DFT results

Sr2Pd12Ge7 (P-6); r2SCAN; plasma frequency 2.65 eV; r.m.s. Fermi speed 3.02 ×10⁵ m/s; ρ_0λ product 24.1 ×10⁻¹⁶ Ω m²; plasma frequency along the direction where it is lowest 2.35 eV; ω_p,max 3.16 eV; ρλ product along the best axis 17.9 ×10⁻¹⁶ Ω m²
Mg14AlSb (Amm2); r2SCAN; plasma frequency 4.87 eV; r.m.s. Fermi speed 7.68 ×10⁵ m/s; ρ_0λ product 16.7 ×10⁻¹⁶ Ω m²; plasma frequency along the direction where it is lowest 4.64 eV; ω_p,max 5.17 eV; ρλ product along the best axis 15.1 ×10⁻¹⁶ Ω m²
HfCoRhPt (Pmmm); r2SCAN; plasma frequency 4.44 eV; r.m.s. Fermi speed 5.50 ×10⁵ m/s; ρ_0λ product 14.8 ×10⁻¹⁶ Ω m²; plasma frequency along the direction where it is lowest 4.13 eV; ω_p,max 4.71 eV; ρλ product along the best axis 13.7 ×10⁻¹⁶ Ω m²
Ca3Zn3Al (C2/m); r2SCAN; plasma frequency 3.52 eV; r.m.s. Fermi speed 4.62 ×10⁵ m/s; ρ_0λ product 20.1 ×10⁻¹⁶ Ω m²; plasma frequency along the direction where it is lowest 2.72 eV; ω_p,max 4.65 eV; ρλ product along the best axis 12.5 ×10⁻¹⁶ Ω m²
Eu2OCl3 (C2/m); r2SCAN; plasma frequency 0.24 eV; r.m.s. Fermi speed 0.16 ×10⁵ m/s; ρ_0λ product 162 ×10⁻¹⁶ Ω m²; plasma frequency along the direction where it is lowest 0.11 eV; ω_p,max 0.37 eV; ρλ product along the best axis 77.6 ×10⁻¹⁶ Ω m²
Pd5Pt2Cu (Immm); r2SCAN; plasma frequency 6.25 eV; r.m.s. Fermi speed 3.90 ×10⁵ m/s; ρ_0λ product 5.80 ×10⁻¹⁶ Ω m²; plasma frequency along the direction where it is lowest 6.06 eV; ω_p,max 6.50 eV; ρλ product along the best axis 5.57 ×10⁻¹⁶ Ω m²
La8Ge5As (I-4); r2SCAN; plasma frequency 1.36 eV; r.m.s. Fermi speed 1.47 ×10⁵ m/s; ρ_0λ product 46.1 ×10⁻¹⁶ Ω m²; plasma frequency along the direction where it is lowest 1.31 eV; ω_p,max 1.38 eV; ρλ product along the best axis 44.6 ×10⁻¹⁶ Ω m²
BaAu4SnSb2 (P4/mmm); r2SCAN+rVV10; plasma frequency 4.43 eV; r.m.s. Fermi speed 7.49 ×10⁵ m/s; ρ_0λ product 19.7 ×10⁻¹⁶ Ω m²; plasma frequency along the direction where it is lowest 3.54 eV; ω_p,max 4.81 eV; ρλ product along the best axis 17.2 ×10⁻¹⁶ Ω m²
TaRuPt2 (I4/mmm); r2SCAN; plasma frequency 3.66 eV; r.m.s. Fermi speed 4.23 ×10⁵ m/s; ρ_0λ product 17.9 ×10⁻¹⁶ Ω m²; plasma frequency along the direction where it is lowest 3.24 eV; ω_p,max 4.37 eV; ρλ product along the best axis 13.1 ×10⁻¹⁶ Ω m²
Gd2SnH2 (I4/mmm); r2SCAN; plasma frequency 1.26 eV; r.m.s. Fermi speed 3.62 ×10⁵ m/s; ρ_0λ product 125 ×10⁻¹⁶ Ω m²; plasma frequency along the direction where it is lowest 1.20 eV; ω_p,max 1.37 eV; ρλ product along the best axis 108 ×10⁻¹⁶ Ω m²
SrPt3Al5 (Cmcm); r2SCAN; plasma frequency 4.41 eV; r.m.s. Fermi speed 6.22 ×10⁵ m/s; ρ_0λ product 17.4 ×10⁻¹⁶ Ω m²; plasma frequency along the direction where it is lowest 2.54 eV; ω_p,max 5.68 eV; ρλ product along the best axis 11.1 ×10⁻¹⁶ Ω m²
SrNi3In2 (P6/mmm); r2SCAN; plasma frequency 4.24 eV; r.m.s. Fermi speed 6.37 ×10⁵ m/s; ρ_0λ product 18.9 ×10⁻¹⁶ Ω m²; plasma frequency along the direction where it is lowest 2.31 eV; ω_p,max 6.58 eV; ρλ product along the best axis 8.55 ×10⁻¹⁶ Ω m²
Sc2FeCu (Fm-3m); r2SCAN; plasma frequency 3.72 eV; r.m.s. Fermi speed 3.02 ×10⁵ m/s; ρ_0λ product 11.8 ×10⁻¹⁶ Ω m²
Sr3Ni2As4 (C2/m); r2SCAN; plasma frequency 1.94 eV; r.m.s. Fermi speed 2.72 ×10⁵ m/s; ρ_0λ product 40.7 ×10⁻¹⁶ Ω m²; plasma frequency along the direction where it is lowest 1.22 eV; ω_p,max 2.46 eV; ρλ product along the best axis 29.2 ×10⁻¹⁶ Ω m²
Zr3Ni2PtZn3 (P-62m); r2SCAN; plasma frequency 3.74 eV; r.m.s. Fermi speed 3.75 ×10⁵ m/s; ρ_0λ product 13.8 ×10⁻¹⁶ Ω m²; plasma frequency along the direction where it is lowest 3.18 eV; ω_p,max 4.66 eV; ρλ product along the best axis 9.32 ×10⁻¹⁶ Ω m²
CrMnGaN (P-3m1); r2SCAN; plasma frequency 2.01 eV; r.m.s. Fermi speed 2.04 ×10⁵ m/s; ρ_0λ product 27.3 ×10⁻¹⁶ Ω m²; plasma frequency along the direction where it is lowest 1.72 eV; ω_p,max 2.14 eV; ρλ product along the best axis 24.4 ×10⁻¹⁶ Ω m²
Ti2VCo (Fm-3m); r2SCAN; plasma frequency 3.50 eV; r.m.s. Fermi speed 2.93 ×10⁵ m/s; ρ_0λ product 12.8 ×10⁻¹⁶ Ω m²; transport spin polarization -29 %
BaLaRuIn2 (P4/mmm); r2SCAN; plasma frequency 3.58 eV; r.m.s. Fermi speed 4.42 ×10⁵ m/s; ρ_0λ product 18.9 ×10⁻¹⁶ Ω m²; plasma frequency along the direction where it is lowest 3.14 eV; ω_p,max 4.32 eV; ρλ product along the best axis 14.5 ×10⁻¹⁶ Ω m²
Pt8Si2B (C2/m); r2SCAN; plasma frequency 5.83 eV; r.m.s. Fermi speed 7.65 ×10⁵ m/s; ρ_0λ product 11.7 ×10⁻¹⁶ Ω m²; plasma frequency along the direction where it is lowest 5.79 eV; ω_p,max 5.86 eV; ρλ product along the best axis 11.5 ×10⁻¹⁶ Ω m²
ordered Ba0.75Ca0.25Zn2 (P3m1); r2SCAN; plasma frequency 3.17 eV; r.m.s. Fermi speed 4.40 ×10⁵ m/s; ρ_0λ product 22.9 ×10⁻¹⁶ Ω m²; plasma frequency along the direction where it is lowest 2.72 eV; ω_p,max 3.38 eV; ρλ product along the best axis 20.6 ×10⁻¹⁶ Ω m²
W2IrPt (Pmm2); r2SCAN; plasma frequency 5.47 eV; r.m.s. Fermi speed 6.21 ×10⁵ m/s; ρ_0λ product 10.5 ×10⁻¹⁶ Ω m²; plasma frequency along the direction where it is lowest 4.03 eV; ω_p,max 6.48 eV; ρλ product along the best axis 7.91 ×10⁻¹⁶ Ω m²
Ti3TaIr2 (P4/mmm); r2SCAN; plasma frequency 4.20 eV; r.m.s. Fermi speed 3.97 ×10⁵ m/s; ρ_0λ product 12.0 ×10⁻¹⁶ Ω m²; plasma frequency along the direction where it is lowest 2.13 eV; ω_p,max 4.91 eV; ρλ product along the best axis 8.97 ×10⁻¹⁶ Ω m²
Sc8Fe2Pt (C2/m); r2SCAN; plasma frequency 1.59 eV; r.m.s. Fermi speed 1.59 ×10⁵ m/s; ρ_0λ product 33.2 ×10⁻¹⁶ Ω m²; plasma frequency along the direction where it is lowest 1.04 eV; ω_p,max 1.99 eV; ρλ product along the best axis 21.6 ×10⁻¹⁶ Ω m²
Mg5Au4Al4 (I4/m); r2SCAN; plasma frequency 5.75 eV; r.m.s. Fermi speed 8.75 ×10⁵ m/s; ρ_0λ product 13.9 ×10⁻¹⁶ Ω m²; plasma frequency along the direction where it is lowest 5.22 eV; ω_p,max 6.69 eV; ρλ product along the best axis 11.3 ×10⁻¹⁶ Ω m²